DFT results

NiTeS2 in R-3m, (11-20) face, film thickness 5.1 Å by HSE06 → calculated band-gap energy 0.00 eV
Y5Ga2Ge in I4/mcm by r²SCAN → formation energy per atom -0.68 eV/atom
Cu2Al2Se3S in C2 by r²SCAN → shear modulus of elasticity 33.1 GPa, modulus of elasticity 86.6 GPa, Poisson's coefficient ν 0.31, density ρ 4.50 g/cc, bulk modulus B 75.6 GPa, elastic anisotropy (universal index) 0.77
film of cubic lithium bromide (110) on tetragonal tin dioxide (110) by r²SCAN+rVV10 → work per unit area to separate the interface into two free surfaces 0.888 J m⁻², shortest interatomic distance across the interface 1.83 Å, interface dipole potential step ΔV -0.985 eV
LaNi5B2 in Immm by r²SCAN → density of states at the Fermi energy 0.42 per eV per atom
BiHfSbO6 in P-31c by r²SCAN → hole effective mass m_h* in the (001) plane 0.70 m_e, effective hole mass along the crystallographic c axis 0.52 m_e
1L-Sb2Te3 supported on antimony(0001) by r²SCAN+rVV10 → unrelaxed interfacial cleavage energy 0.364 J m⁻², interlayer distance 2.90 Å, contact work function 4.18 eV, vacuum level (VL) shift due to the added sheet 0.0247 eV
La2Hf2O5S2 in I4/mmm by r²SCAN → Fröhlich polaron constant α of conduction electrons 2.04, e⁻ polaron binding energy 130 meV, electron-polaron mass m_pol 1.3 m_e, hole Fröhlich parameter α_h 2.24
GePS in Pnna, at T = 300 K by r²SCAN+rVV10 → median group velocity v_g of the heat carriers in the most thermally resistive direction 1.3 km s⁻¹, median phonon scattering time for heat-carrying modes in the direction of poorest heat conduction 44 ps
V6CrGe in Amm2 by r²SCAN → bulk modulus B 203 GPa
Ti2Te in P63/mmc by HISS+SOC → calculated band-gap energy 0.00 eV
La6RhPd5 in Immm by r²SCAN → number of 4d electrons per palladium atom in filled states 9.2, occupied Pd 4d band center relative to the Fermi level -3.30 eV
barium metaniobate in Pmma, (001)-plane biaxial strain: -1.2% by r²SCAN → conduction-band effective mass 0.64 m_e
lithium guanidinate in P21/c, at T = 300 K by r²SCAN+rVV10 → frequency below which phonons contribute 90% of κ_L 150 1/cm
aluminum thiophosphate in I-4 by PET-OMat-S (machine-learned potential) → minimum optical phonon frequency ω_min at the Γ point (imaginary modes negative) 90.11 1/cm, Tr(κ_L)/3 at room temperature 7.029 W/m-K, lattice contribution to the thermal conductivity normal to the c axis at room temperature 6.937 W/m-K, κ_L along the c axis at room temperature 7.211 W/m-K, isotopically pure lattice thermal conductivity κ_pure at room temperature, averaged over x, y and z 7.079 W/m-K
platinum digermanide in Pnnm by HSE06 → mean density of states in a window of roughly ±0.2 eV centred on E_F 0.293 states/eV per atom